Computed values

Formula & Symmetry & System & Functional & Remark & Result \\
\hline
RhV$_3$S$_6$ & #2 & - & DFT-r2SCAN & - & logarithmic derivative of the magnetic moment with respect to volume 0.97; bulk modulus B 80.4 GPa \\
CaNbF$_6$ & #5 & - & DFT-r2SCAN & - & Ca-site V$_{zz}$ -1.54 ×10²¹ V/m²; electric field gradient asymmetry η at the calcium nucleus 0.60; Ca quadrupolar coupling constant C$_Q$ (absolute value) 1.52 MHz; frequency of the uppermost Ca NQR line 0.314 MHz; Nb-site V$_{zz}$ -12.1 ×10²¹ V/m²; electric field gradient asymmetry η at the niobium nucleus 0.08 \\
Mo$_3$P$_2$ & #62 & - & DFT-r2SCAN & - & interband ε$_2$ at 0.5 eV 76; interband ε$_2$ at 0.75 eV 55; interband ε$_2$ at 1 eV 42; interband ε$_2$ at 1.25 eV 32; interband ε$_2$ at 1.5 eV 27; interband ε$_2$ at 2 eV 23 \\
Ba$_2$Zn$_3$Si$_4$ & #12 & - & DFT-r2SCAN & - & C$_{55}$ 40.4 GPa; C$_{66}$ 44.9 GPa; C$_{15}$ -12.1 GPa; C$_{35}$ 12.1 GPa \\
Pd$_5$Pt$_2$ & #12 & - & DFT-r2SCAN & - & DOS(E$_F$) (with SOC) 1.63 per eV per atom \\
Cs$_2$KNiF$_6$ & #139 & - & r2SCAN+U & - & mean local plus induced spin moment per Ni atom 1 μ_B \\
Sr2LaRuO6 & P21/c & - & r2SCAN + spin-orbit coupling & - & MAE density 0.11 MJ/m³; E$_{MAE}$ 0.10 meV per magnetic atom \\
C9H6N12S4Zn4 & R3m & - & r2SCAN+rVV10 & - & formation energy -0.1 eV/atom \\
Sn$_4$SSe$_2$Te & #10 & - & SevenNet-0 (machine-learned potential) & - & bulk elastic modulus 39 GPa \\
bcc Na(110)/cubic Ir(111) & - & - & r2SCAN+rVV10 & - & work of separation per unit area 1.87 J/m^2; minimum distance across the interface d$_{min}$ 2.82 Å; Φ(Na) − Φ(Ir) -2.75 eV \\
C38H8F20Mo2N2O8 & P-1 & - & r2SCAN+rVV10 & - & formation energy -0.7 eV/atom \\
RbCeSnSe$_3$ & #11 & - & r2SCAN+rVV10 & - & average electron effective mass 0.43 mₑ \\
La$_5$Ti$_4$O$_{15}$ & #14 & - & r2SCAN+U & - & formation energy -3.6 eV/atom \\
Na$_3$Pa$_2$ZrSe$_6$ & #12 & - & DFT-r2SCAN & - & d$_{NN}$(Zr–Se) 2.80 Å; d$_{NN}$(Pa–Se) 2.87 Å; d$_{NN}$(Na–Se) 2.95 Å \\
P2/c GdTaO4(11-1)/Fm-3m Rb2PtCl6(100) & - & - & r2SCAN+rVV10 & - & work of separation per unit area 0.28 J/m^2; minimum distance across the interface d$_{min}$ 2.83 Å; interfacial dipole energy 0.94 eV \\
Nb$_2$MoO$_8$ & #1 & Fe replacing Nb, site at 0.37 0.13 0.26, multiplicity 1, Wyckoff letter a & r2SCAN with HSE06 band edges & - & number of unpaired electrons in the 0 charge state 3; number of unpaired electrons in the -1 charge state 4; number of unpaired electrons in the -2 charge state 5 \\
Zr$_2$V$_4$Al$_3$N$_3$ & #15 & - & DFT-r2SCAN & - & Zr 4d partial density of states at the Fermi level per eV per Zr atom 0.46; V 3d partial density of states at the Fermi level per eV per V atom 1.07; Al 3p partial density of states at the Fermi level per eV per Al atom 0.10; N 2p partial density of states at the Fermi level per eV per N atom 0.087 \\
D03 Fe$_3$Ga & - & (111) surface plane, terminated by a half layer of Fe, with Fe and Ga beneath & DFT-r2SCAN & - & E$_{vac}$ − E$_F$ 3.9 eV \\
Sc2Co3Al & P63/mmc & - & DFT-HSE06 & doubtful: a missing or small moment may come from starting with too little spin, or none & V/N 14 Å^3/atom \\
K$_4$CdAs$_2$ & #166 & - & HSE06@PBE & - & calculated E$_g$ (direct) 1.344 eV \\
La$_2$Au$_3$Zn$_4$Ga & #115 & - & DFT-r2SCAN & - & number of electrons in occupied 5d states per La atom 2.4; centroid of the occupied La 5d PDOS (E$_F$ = 0) -2.39 eV; number of electrons in occupied 4f states per La atom 0.2; centroid of the occupied La 4f PDOS (E$_F$ = 0) -1.79 eV; number of electrons in occupied 5d states per Au atom 9.7; centroid of the occupied Au 5d PDOS (E$_F$ = 0) -4.98 eV \\
Pt$_7$Cu & #225 & - & the Boltzmann equation for a metal (on r2SCAN's electron-phonon coupling, with PBEsol's spin-orbit correction) & - & electron λ$_{mfp}$ (300 K, r2SCAN, any SOC correction applied) 5.3 nm; phonon-limited electrical resistivity at 300 K 14.22 micro-ohm cm; 300 K resistivity of 8-nm-wide square nanowires from r2SCAN, corrected for spin-orbit interaction where applicable 22.4 micro-ohm cm; electron transport relaxation time τ$_{tr}$ at 300 K (Drude model, r2SCAN, incl. any SOC correction) 9.2 fs; ρ$_{max}$/ρ$_{min}$ over directions (r2SCAN, SOC-corrected where applicable) 1.00; ρ$_{ph}$(300 K) along the best-conducting direction (r2SCAN, SOC-corrected where applicable) 14.22 micro-ohm cm \\
Hf$_2$SnC & #166 & - & DFT-r2SCAN & - & V/N 18 Å^3/atom \\
Nb2Sn3Ge & Fdd2 & +2.4% uniaxial strain along [001] & PET-MAD-S 1.6 (machine-learned potential) & - & E$_{strain}$ 2.762 meV per atom; stress along the uniaxial loading direction (positive for tension) 2.224 GPa \\